rSCAN run on Cd₂SSe (space group P4̄m2) finished: unit cell volume = 216.9 Å³, number of formula units Z = 2
HSE run on AsTaO₄ (space group Cm) finished: unit cell volume (Z = 2) = 168.9 Å³
PBE+D3 run on cubic perovskite lanthanum aluminum oxide finished: unit cell volume = 54.80 Å³, number of formula units Z = 1
GFN1-xTB (tight binding) run on Be3ZnSeTe3 (space group R3m) finished: unit cell volume (hexagonal axes) = 535.2 Å³, number of atoms in the cell = 24